DFT results

Crystal & Symmetry & Method & Remark & Result & lab value \\
\hline
a-HfO$_{2}$-SiO$_{2}$ (molar ratio 74:26) & - & r2SCAN+rVV10 & a learned potential made the glass & ρ 7.425 g/cm^3; modulus of elasticity 124.220 GPa; mean cation coordination number 5.719; average distance between bonded atoms 2.012 angstrom; formation energy per atom -3.501 eV per atom & - \\
Ca3Al2N4 & C2/c & DFT (r2SCAN) & - & mass density 3.21 g/cm^3; E$_{hull}$ (compound itself excluded from the hull) -10 meV per atom; cohesion energy 4.96 eV per atom & Ca3Al2N4 (monoclinic, first polymorph): density = 3.097 g/cm³ (single crystal, calculated from X-ray cell) \\
Ti2RuSi & Pmmn & DFT (r2SCAN) & - & mass density 6.22 g/cm^3; E$_{hull}$ (compound itself excluded from the hull) 183 meV per atom; cohesion energy 5.75 eV per atom; density of states at the Fermi energy 0.66 per eV per atom & - \\
HfO(NO$_{3}$)$_{2}$ & C2/c & r2SCAN+rVV10 & - & mass density 4.46 g/cm^3; E$_{hull}$ (compound itself excluded from the hull) 44 meV per atom; cohesion energy 4.91 eV per atom & - \\
amorphous Sb30Ge17Te34Se19 & - & r2SCAN+rVV10 & a learned potential made the glass & ρ 5.55 g/cm^3 & - \\
Ca$_{2}$PbO$_{4}$ & Pbam & DFT (r2SCAN) & - & mass density 6.04 g/cm^3; E$_{hull}$ (compound itself excluded from the hull) -41 meV per atom; cohesion energy 4.98 eV per atom & - \\
Co$_{9}$Ge & Cmmm & DFT (r2SCAN) & - & mass density 9.01 g/cm^3; cohesion energy 4.62 eV per atom; density of states at the Fermi energy 0.65 per eV per atom & - \\
a-HfO$_{2}$–Al$_{2}$O$_{3}$ (75 mol% HfO$_{2}$, 25 mol% Al$_{2}$O$_{3}$) & - & r2SCAN+rVV10 & a learned potential made the glass & ρ 7.509 g/cm^3; modulus of elasticity 156.271 GPa; mean cation coordination number 5.776; average distance between bonded atoms 2.015 angstrom; formation energy per atom -3.535 eV per atom & - \\
Ge$_{3}$Se$_{7}$ & C2 & r2SCAN+rVV10 & - & mass density 4.67 g/cm^3; E$_{hull}$ (compound itself excluded from the hull) 9 meV per atom; cohesion energy 3.37 eV per atom & Ge0.30Se0.70 (alloy, amorphous): density = 4.34 g/cm³ \\
Ba$_{4}$Sr$_{2}$C$_{9}$ & C2/m & r2SCAN+rVV10 & - & mass density 4.80 g/cm^3; E$_{hull}$ (compound itself excluded from the hull) 13 meV per atom; cohesion energy 5.63 eV per atom & - \\
TiCrB4 & P6/mmm & DFT (r2SCAN) & - & mass density 4.85 g/cm^3; E$_{hull}$ (compound itself excluded from the hull) 14 meV per atom; cohesion energy 6.21 eV per atom; density of states at the Fermi energy 0.29 per eV per atom & - \\
InScAl$_{6}$N$_{8}$ & P3m1 & DFT (r2SCAN) & - & mass density 3.917 g/cm^3; mean nearest-neighbor separation 1.920 angstrom; lattice parameter a 3.199 angstrom; cell length c 20.74 angstrom; avg. NN distance at the Sc site (4 neighbors) 2.045 angstrom & - \\
Cr$_{2}$Os$_{7}$C & P-6m2 & DFT (r2SCAN) & - & mass density 18.88 g/cm^3; E$_{hull}$ (compound itself excluded from the hull) 50 meV per atom; cohesion energy 7.09 eV per atom; density of states at the Fermi energy 0.63 per eV per atom & - \\
Be$_{3}$TeSe$_{2}$ & Cc & r2SCAN+rVV10 & - & mass density 4.61 g/cm^3; E$_{hull}$ (compound itself excluded from the hull) 28 meV per atom; cohesion energy 4.02 eV per atom & - \\
Bi$_{3}$Te$_{2}$S$_{2}$ & C2/m & r2SCAN+rVV10 & - & mass density 6.99 g/cm^3 & - \\
RaAcS2 & R-3m & DFT (r2SCAN) & - & mass density 6.77 g/cm^3; E$_{hull}$ (compound itself excluded from the hull) 16 meV per atom; cohesion energy 4.99 eV per atom; density of states at the Fermi energy 0.39 per eV per atom & - \\
Ca$_{2}$OSe & Pmmm & DFT (r2SCAN) & - & mass density 3.60 g/cm^3; E$_{hull}$ (compound itself excluded from the hull) 109 meV per atom; cohesion energy 5.05 eV per atom & - \\
CaPb15Tm8Sb8O48 & P1 & r2SCANh & - & mass density 9.28 g/cm^3; E$_{hull}$ (compound itself excluded from the hull) 26 meV per atom & - \\
Sc$_{2}$Mg$_{2}$N & P-3m1 & vdW-DF-cx & - & mass density 2.73 g/cm^3; E$_{hull}$ (compound itself excluded from the hull) 20 meV per atom; density of states at the Fermi energy 0.92 per eV per atom & - \\
CdZnSb$_{2}$ & P2$_{1}$2$_{1}$2$_{1}$ & r2SCAN+rVV10 & - & mass density 6.63 g/cm^3; E$_{hull}$ (compound itself excluded from the hull) 21 meV per atom; cohesion energy 2.20 eV per atom & - \\
Ti3Zr & Pmm2 & DFT (r2SCAN) & - & mass density 5.162 g/cm^3; mean nearest-neighbor separation 2.936 angstrom; lattice parameter a 3.037 angstrom; lattice parameter b 4.764 angstrom; cell length c 5.223 angstrom; avg. NN distance at the Ti site (12 neighbors) 2.987 angstrom & - \\
a-HfO$_{2}$–ZrO$_{2}$–Al$_{2}$O$_{3}$ (45.3 mol% HfO$_{2}$, 38.4 mol% ZrO$_{2}$, 16.3 mol% Al$_{2}$O$_{3}$) & - & r2SCAN+rVV10 & a learned potential made the glass & ρ 6.693 g/cm^3; modulus of elasticity 140.164 GPa; mean cation coordination number 5.916; average distance between bonded atoms 2.051 angstrom; formation energy per atom -3.570 eV per atom & - \\
Ni4Si3 & Pmc21 & DFT (r2SCAN) & - & mass density 6.64 g/cm^3; E$_{hull}$ (compound itself excluded from the hull) 17 meV per atom; cohesion energy 5.14 eV per atom; density of states at the Fermi energy 0.33 per eV per atom & - \\
epsilon-FeSi-type NiSi & - & DFT (r2SCAN) & - & mass density 6.48 g/cm^3; E$_{hull}$ (compound itself excluded from the hull) 108 meV per atom; cohesion energy 5.03 eV per atom; density of states at the Fermi energy 0.30 per eV per atom & NiSi (Pnma): density = 5.99 g/cm³ \\